First-principles data

| formula | space group | system | functional | remark | surface energy σ [J m⁻²] |
|---|---|---|---|---|---|
| kesterite Cu₂ZnGeS₄ (123) surface | I4̄ | - | r2SCAN | may be polar | 0.61 |
| Cl2 Cs2 F2 Ge1 (110) surface | Fmm2 | - | r²SCAN+rVV10 | - | 0.23 |
| Ga1 Te2 Tl1 (110) surface | I4/mcm | - | r²SCAN+rVV10 | may be polar | 0.60 |
| Ag2FeF6 | C2/m | (110) surface, ending in Ag over 2 F | r2SCAN | - | 0.45 |